Calculated properties

compound, symmetry, functional, remark, result
bismuth nickel indium sulfide (BiNiIn2S6), P21/m, r2SCAN, "The state that began with all its spins parallel has lost its moments, and lies 27 meV per spin above this order in r2SCAN+rVV10, which is far less than parallel spins do in the model. So its spins don't follow the model, and none of these values can be relied on", T_MF 270 K; paramagnetic Curie–Weiss temperature -235 K; magnon band width 346 meV
Bi2PdF8, C2/m, r2SCAN+rVV10, -, T_MF 160 K; paramagnetic Curie–Weiss temperature -165 K; magnon band width 42 meV; speed of the fastest magnons 23 km/s
strontium titanium oxide (Sr2Ti6O13), C2/m, r2SCAN, -, T_MF 175 K; paramagnetic Curie–Weiss temperature -68 K
rubidium vanadium chloride (RbVCl3), P63/mmc, r2SCAN+U+rVV10, -, T_MF 544 K; paramagnetic Curie–Weiss temperature -582 K
magnesium manganese vanadium oxide (Mg14MnVO16), P4/mmm, r2SCAN, -, T_MF 192 K; paramagnetic Curie–Weiss temperature -167 K; magnon band width 35 meV; speed of the fastest magnons 14 km/s
intermetallic V5W4Pd, P4/mmm, r2SCAN, -, T_MF 179 K; paramagnetic Curie–Weiss temperature 179 K; magnon band width 198 meV
Rb2NaNiCl6, P-3m1, r2SCAN, -, T_MF 271 K; paramagnetic Curie–Weiss temperature 271 K
manganese tin sulfide (MnSn2S3), Pnma, r2SCAN, -, T_MF 273 K; paramagnetic Curie–Weiss temperature -304 K